First-principles data

[r²SCAN + SOC] zircon ScVO4, negative charge carriers (e⁻): max. power factor/τ (T = 300 K) = 4.4 ×10¹⁰ W/(m K² s), max. power factor/τ (T = 600 K) = 12 ×10¹⁰ W/(m K² s), max. power factor/τ (T = 900 K) = 20 ×10¹⁰ W/(m K² s)
[HSE06 + SOC] ordered MgSn0.5Si0.5P2 (I-4), positive charge carriers (holes): maximum power factor divided by relaxation time at room temperature with a Seebeck coefficient magnitude of at least 100 μV/K = 22 ×10¹⁰ W/(m K² s)
[r²SCAN+U + SOC] 2H-AgCoO2 (P6_3/mmc), negative charge carriers (e⁻): max. power factor/τ (T = 300 K) = 21 ×10¹⁰ W/(m K² s), max. power factor/τ (T = 600 K) = 60 ×10¹⁰ W/(m K² s), max. power factor/τ (T = 900 K) = 100 ×10¹⁰ W/(m K² s)
[HSE06 + SOC] TlF (Pbcm), positive charge carriers (holes): max. power factor/τ (T = 300 K) = 33 ×10¹⁰ W/(m K² s), max. power factor/τ (T = 600 K) = 70 ×10¹⁰ W/(m K² s), max. power factor/τ (T = 900 K) = 89 ×10¹⁰ W/(m K² s)
[r²SCAN + SOC] SiNF (Pmn21), electrons: max. power factor/τ (T = 300 K) = 18 ×10¹⁰ W/(m K² s), max. power factor/τ (T = 600 K) = 39 ×10¹⁰ W/(m K² s), max. power factor/τ (T = 900 K) = 60 ×10¹⁰ W/(m K² s)
[HSE06 + SOC] α-KHF2, negative charge carriers (e⁻): max. power factor/τ (T = 300 K) = 3.2 ×10¹⁰ W/(m K² s), max. power factor/τ (T = 600 K) = 8.9 ×10¹⁰ W/(m K² s), max. power factor/τ (T = 900 K) = 16 ×10¹⁰ W/(m K² s)
[HSE06 + SOC] In2Te3 (I4_1md), negative charge carriers (e⁻): max. power factor/τ (T = 300 K) = 11 ×10¹⁰ W/(m K² s), max. power factor/τ (T = 600 K) = 27 ×10¹⁰ W/(m K² s), max. power factor/τ (T = 900 K) = 36 ×10¹⁰ W/(m K² s)
[HSE06 + SOC] Cs2TeO3 (P321), positive charge carriers (holes): max. power factor/τ (T = 300 K) = 13 ×10¹⁰ W/(m K² s), max. power factor/τ (T = 600 K) = 16 ×10¹⁰ W/(m K² s), max. power factor/τ (T = 900 K) = 15 ×10¹⁰ W/(m K² s)
[r²SCAN + SOC] LiSr2SiO4F (P2_1/m), negative charge carriers (e⁻): max. power factor/τ (T = 300 K) = 2.9 ×10¹⁰ W/(m K² s), max. power factor/τ (T = 600 K) = 7.9 ×10¹⁰ W/(m K² s), max. power factor/τ (T = 900 K) = 14 ×10¹⁰ W/(m K² s)
[r²SCAN+U + SOC] SrNiO3 (P6_3mc), positive charge carriers (holes): max. power factor/τ (T = 300 K) = 5.8 ×10¹⁰ W/(m K² s), max. power factor/τ (T = 600 K) = 13 ×10¹⁰ W/(m K² s), max. power factor/τ (T = 900 K) = 24 ×10¹⁰ W/(m K² s)
[HSE06 + SOC] LaP3O9 (C222_1), negative charge carriers (e⁻): max. power factor/τ (T = 300 K) = 3.0 ×10¹⁰ W/(m K² s), max. power factor/τ (T = 600 K) = 6.6 ×10¹⁰ W/(m K² s), max. power factor/τ (T = 900 K) = 8.7 ×10¹⁰ W/(m K² s)
[r²SCAN + SOC] HfGeO4 (I4_1/amd), positive charge carriers (holes): max. power factor/τ (T = 300 K) = 24 ×10¹⁰ W/(m K² s), max. power factor/τ (T = 600 K) = 48 ×10¹⁰ W/(m K² s), max. power factor/τ (T = 900 K) = 58 ×10¹⁰ W/(m K² s)